Calculated properties

formula & space group & functional & result \\
\hline
LiYCu$_{2}$P$_{2}$ & P$\bar{3}$m1 & PET-OMAD-S (machine-learned potential) & cell volume V (6 atoms) 86.78 Å³; volume per atom 14.46 Å³ \\
NaLiZnBr$_{4}$ & I$\bar{4}$ & r2SCAN+rVV10 & cell volume V (Z = 2) 379.0 Å³ \\
Fe$_{7}$O$_{10}$ & C2/m & r2SCAN+U & cell volume V 377.7 Å³; number of atoms in the cell 34 \\
Zr$_{2}$Pd$_{4}$Pt$_{3}$ & C2/m & DFT (r2SCAN) & cell volume V (Z = 2) 290.9 Å³ \\
Sr$_{7}$Pb$_{3}$N$_{2}$ & I4/mmm & DFT (r2SCAN) & cell volume V 755.5 Å³; number of atoms in the cell 24; volume per atom 31.48 Å³ \\
Nb$_{6}$NiIr & Pm$\bar{3}$ & DFT (r2SCAN) & cell volume V (8 atoms) 133.5 Å³ \\
Pt$_{3}$Cu$_{2}$ & P$\bar{3}$m1 & DFT-PBEsol & cell volume V (Z = 1) 68.81 Å³ \\
NbIr$_{2}$B$_{2}$ & Cc & DFT (r2SCAN) & cell volume V 230.8 Å³; number of atoms in the cell 20; volume per atom 11.54 Å³ \\
LaMnNi2 & P2/c & DFT (r2SCAN) & cell volume V 148.2 Å³; number of atoms in the cell 8 \\
tetragonal scheelite lutetium niobate & - & DFT (r2SCAN) & cell volume V 286.4 Å³; number of atoms in the cell 24; volume per atom 11.93 Å³ \\
Ca2CrAs3 & P-1 & DFT (LDA) & cell volume V 250.8 Å³; number of atoms in the cell 12 \\
Cd3Mg3S2Se4 & P3m1 & hybrid DFT (HSE06) & cell volume V 317.4 Å³; number of formula units Z 1 \\
CsAsO$_{2}$ (cesium metaarsenite) & Pbcm & PBE+D3(BJ) & cell volume V 352.7 Å³; number of atoms in the cell 16 \\
Zr$_{9}$Cr$_{4}$Si & P6$_{3}$/mmc & DFT-PBE & cell volume V 539.3 Å³; number of formula units Z 2 \\
Zr$_{2}$VN$_{3}$ & C2/m & DFT (r2SCAN) & cell volume V (12 atoms) 136.0 Å³; volume per atom 11.34 Å³ \\
Ga$_{2}$PSb & P$\bar{4}$m2 & PBE+D4 & cell volume V (4 atoms) 96.74 Å³ \\
Sm$_{6}$RuO$_{12}$ & R$\bar{3}$ & DFT (r2SCAN) & cell volume V (hexagonal axes, 57 atoms) 823.1 Å³; volume per atom 14.44 Å³ \\
Y3MnRh5 & R-3 & DFT-PBE & cell volume V (hexagonal axes) 974.7 Å³; number of formula units Z 6; volume per atom 18.05 Å³ \\
WMo5 & P2/m & EAM (force field) & cell volume V (Z = 1) 94.26 Å³ \\
CuPt-ordered Ga$_{2}$AsSb & R3m & PET-OMAD-S (machine-learned potential) & cell volume V (hexagonal axes, 12 atoms) 307.0 Å³; volume per atom 25.58 Å³ \\
Ti$_{6}$GaPb & P$\bar{6}$m2 & DFT-PBE & cell volume V (Z = 1) 140.7 Å³; volume per atom 17.59 Å³ \\
MgZn$_{3}$Se$_{2}$TeS & Cm & DFT-PBEsol & cell volume V (16 atoms) 381.0 Å³ \\
ZnCd$_{3}$Si$_{4}$As$_{8}$ & C2 & DFT (r2SCAN) & cell volume V (32 atoms) 747.1 Å³; volume per atom 23.35 Å³ \\
Mg$_{3}$Cu$_{2}$Sn$_{3}$ & Amm2 & DFT (r2SCAN) & cell volume V 330.9 Å³; number of formula units Z 2; volume per atom 20.68 Å³ \\
MgAl2O4 spinel & Fd-3m & hybrid DFT (HSE06) & cell volume V 527.0 Å³; number of formula units Z 8 \\
PtAu$_{5}$ & C2/m & PET-MAD-S 1.6 (machine-learned potential) & cell volume V (12 atoms) 208.1 Å³ \\
ZnO (zinc(II) oxide) & P6$_{3}$mc & SevenNet-l3i5 (machine-learned potential) & cell volume V 99.22 Å³; number of atoms in the cell 8 \\
Ca2IrRhZn4 & Amm2 & DFT-PBEsol & cell volume V (Z = 2) 289.1 Å³ \\
Ba$_{3}$Pd$_{7}$B$_{2}$ & R$\bar{3}$m & DFT (r2SCAN) & cell volume V (hexagonal axes, 36 atoms) 674.6 Å³ \\
Zn6S5Se & Pmm2 & hybrid DFT (HSE06) & cell volume V 245.8 Å³; number of formula units Z 1 \\
In3NPSb & Cm & DFT-PBEsol & cell volume V (Z = 2) 292.9 Å³ \\
CoMn$_{2}$S$_{3}$ & R$\bar{3}$m & r2SCAN+rVV10 & cell volume V (hexagonal axes) 290.3 Å³; number of formula units Z 3 \\